Q: What does r²SCAN give for SrB$_2$C$_2$ (I4/mcm, tetragonal)?
A: The density is 3.73 g/cm³, the energy above competing phases is -33 meV/atom and the cohesive energy is 6.26 eV/atom.

Q: What does r2SCAN+rVV10 give for Sb$_4$(P$_2$Se$_6$)$_3$ (P2$_1$/c, monoclinic)?
A: The density is 4.64 g/cm³, the energy above competing phases is -39 meV/atom and the cohesive energy is 3.08 eV/atom.

Q: What does r²SCAN give for K$_2$MgCdP$_2$ (P$\bar{4}$m2, tetragonal)?
A: The density is 3.033 g/cm³, the mean distance to the nearest neighbour is 2.910 Å, the lattice constant a is 4.441 Å, the lattice constant c is 7.685 Å and the mean distance from the P site to its 4 nearest neighbours is 2.675 Å.

Q: What does r2SCAN+rVV10 give for amorphous silicon strontium aluminum oxynitride (Sr/(Si+Sr+Al) = 0.21, Al/(Si+Sr+Al) = 0.18, N/(N+O) = 0.5) (remark: a learned potential made the glass)?
A: The density is 3.260 g/cm³, the Young's modulus is 119.456 GPa, the mean coordination of the cations is 4.688, the mean bond length is 2.043 Å and the formation energy is -2.123 eV/atom.

Q: What does r²SCAN give for La4Ta2O11 (P42/n)?
A: The density is 7.25 g/cm³, the energy above competing phases is 23 meV/atom and the cohesive energy is 7.28 eV/atom.

Task: estimate the r²SCAN result for Ag$_2$CdI$_4$ (P$\bar{4}$2m, tetragonal).
Answer: density 5.157 g/cm³, mean distance to the nearest neighbour 2.829 Å, lattice constant a 6.520 Å, lattice constant c 6.330 Å and mean distance from the Cd site to its 4 nearest neighbours 2.822 Å

Task: estimate the r²SCAN result for Ta-P metallic glass (25 at.% P, balance Ta) (remark: a learned potential made the glass).
Answer: density 14.101 g/cm³, mean coordination 11.917, mean bond length 2.889 Å and formation energy -0.373 eV/atom

Task: estimate the r2SCAN+rVV10 result for a-Si$_{0.46}$Al$_{0.25}$Ti$_{0.2}$B$_{0.09}$O$_{1.83}$ (remark: a learned potential made the glass).
Answer: density 2.625 g/cm³, Young's modulus 72.134 GPa, mean coordination of the cations 4.156, mean bond length 1.700 Å and formation energy -3.012 eV/atom

Task: estimate the r²SCAN result for Pd$_5$Au$_7$ (Imm2, orthorhombic).
Answer: density 16.15 g/cm³, energy above competing phases 3 meV/atom, cohesive energy 3.81 eV/atom and states at Fermi level 0.31 per eV per atom

Task: estimate the r2SCAN+rVV10 result for B3 MgS.
Answer: density 2.08 g/cm³ and cohesive energy 4.09 eV/atom
In the lab, MgS (Fm-3m) shows a cohesive energy of 185 kcal/mol (298 K). In the lab, MgS (NaCl type, Fm-3m) shows a density of 2.66 g/cm³.

Q: What does r²SCAN give for CeCmO$_4$ (P4/nmm, tetragonal)?
A: The density is 9.38 g/cm³, the energy above competing phases is 6 meV/atom, the cohesive energy is 6.55 eV/atom and the states at Fermi level is 0.26 per eV per atom.

Task: estimate the r2SCAN+rVV10 result for a-Si$_{0.69}$Al$_{0.2}$Zr$_{0.11}$O$_{1.9}$ (remark: a learned potential made the glass).
Answer: density 2.63 g/cm³

Task: estimate the r2SCAN+rVV10 result for Cs$_2$GeF$_6$ (Fm$\bar{3}$m, cubic).
Answer: density 4.33 g/cm³, energy above competing phases -58 meV/atom and cohesive energy 4.28 eV/atom
When it is measured, the density is 4.1 g/cm³ (I1_1).

Task: estimate the r²SCAN result for SrAlSbO$_4$ (P$\bar{1}$, triclinic).
Answer: density 4.78 g/cm³

Q: What does r2SCAN+rVV10 give for a-Zn$_{0.42}$In$_{0.3}$Mg$_{0.28}$O$_{1.15}$ (remark: a learned potential made the glass)?
A: The density is 5.404 g/cm³, the Young's modulus is 103.780 GPa, the mean coordination of the cations is 4.670, the mean bond length is 2.051 Å and the formation energy is -1.944 eV/atom.

Q: What does r2SCAN+rVV10 give for a-Ta$_{0.51}$Si$_{0.35}$Hf$_{0.14}$O$_{2.25}$ (remark: a learned potential made the glass; the cells have voids)?
A: The density is 5.74 g/cm³.

Q: What does a learned potential give for amorphous silicon magnesium oxynitride (Mg/(Si+Mg) = 0.45, N/(N+O) = 0.32)?
A: The density is 2.790 g/cm³, the number density is 83.676 atoms/nm³ and the mean coordination of the cations is 4.350.

Q: What does r2SCAN+rVV10 give for a-Zr$_{0.3}$Hf$_{0.25}$Si$_{0.25}$Mg$_{0.2}$O$_{1.8}$ (remark: a learned potential made the glass)?
A: The density is 5.329 g/cm³, the Young's modulus is 117.694 GPa, the mean coordination of the cations is 5.458, the mean bond length is 2.009 Å and the formation energy is -3.373 eV/atom.

Q: What does r²SCAN give for Ba3AsClBr2 (P4/mmm)?
A: The density is 4.004 g/cm³, the mean distance to the nearest neighbour is 3.265 Å, the lattice constant a is 6.530 Å, the lattice constant c is 6.636 Å and the mean distance from the Ba site to its 6 nearest neighbours is 3.283 Å.

Q: What does r²SCAN give for MgCdZnS$_3$ (Cm, monoclinic)?
A: The density is 3.683 g/cm³, the mean distance to the nearest neighbour is 2.391 Å, the lattice constant a is 13.23 Å, the lattice constant b is 3.973 Å, the lattice constant c is 5.657 Å and the β of the conventional cell is 115.3 °.

Q: What does r2SCAN+rVV10 give for a-Hf$_{0.56}$Al$_{0.2}$Zr$_{0.17}$Nb$_{0.07}$O$_{1.94}$ (remark: a learned potential made the glass)?
A: The density is 7.37 g/cm³.

Q: What does r2SCAN+rVV10 give for amorphous In77Zn23 oxide (remark: a learned potential made the glass)?
A: The density is 6.667 g/cm³, the Young's modulus is 107.893 GPa, the mean coordination of the cations is 5.261, the mean bond length is 2.131 Å and the formation energy is -1.734 eV/atom.

Task: estimate the r2SCAN+rVV10 result for amorphous As49Te30Se21 (remark: a learned potential made the glass).
Answer: density 4.960 g/cm³, Young's modulus 18.292 GPa, mean coordination 2.517, mean bond length 2.550 Å and formation energy 0.068 eV/atom

Q: What does r²SCAN give for CuAlSn$_2$ (Cmmm, orthorhombic)?
A: The density is 5.71 g/cm³, the energy above competing phases is 90 meV/atom, the cohesive energy is 3.53 eV/atom and the states at Fermi level is 0.20 per eV per atom.

Task: estimate the r2SCAN+rVV10 result for amorphous hafnium zirconium aluminum oxynitride (Zr/(Hf+Zr+Al) = 0.33, Al/(Hf+Zr+Al) = 0.3, N/(N+O) = 0.15) (remark: a learned potential made the glass).
Answer: density 6.651 g/cm³, Young's modulus 149.548 GPa, mean coordination of the cations 5.734, mean bond length 2.055 Å and formation energy -3.237 eV/atom

Q: What does r2SCAN+rVV10 give for Mn$_3$Si$_2$Se$_6$ (P$\bar{3}$1c, trigonal)?
A: The density is 4.76 g/cm³, the energy above competing phases is -2 meV/atom and the cohesive energy is 4.01 eV/atom.

Task: estimate the r²SCAN result for Ti6Sn2H (I4/mmm) (no spin).
Answer: density 6.07 g/cm³, cohesive energy 4.48 eV/atom and states at Fermi level 1.301 per eV per atom

Q: What does r²SCAN give for VNiSi (P6$_3$/mmc, hexagonal)?
A: The density is 6.456 g/cm³, the mean distance to the nearest neighbour is 2.393 Å, the lattice constant a is 3.966 Å, the lattice constant c is 5.201 Å and the shortest distance from Ni to another atom is 2.290 Å.

Task: estimate the r²SCAN result for CuMg$_2$InSe$_4$ (Cm, monoclinic).
Answer: density 4.43 g/cm³, energy above competing phases 34 meV/atom and cohesive energy 3.46 eV/atom

Q: What does r²SCAN give for TaAs (I4$_1$md, tetragonal)?
A: The density is 12.25 g/cm³, the energy above competing phases is -54 meV/atom, the cohesive energy is 6.05 eV/atom and the states at Fermi level is 0.05 per eV per atom.

Q: What does r2SCAN+rVV10 give for Gd$_2$PdAuSe$_5$ (P2$_1$/c, monoclinic)?
A: The density is 8.56 g/cm³, the energy above competing phases is 100 meV/atom, the cohesive energy is 4.59 eV/atom and the states at Fermi level is 0.14 per eV per atom.

Q: What does r²SCAN give for Zn$_3$ScN$_3$ (R3m, rhombohedral)?
A: The density is 5.90 g/cm³, the energy above competing phases is -7 meV/atom and the cohesive energy is 3.91 eV/atom.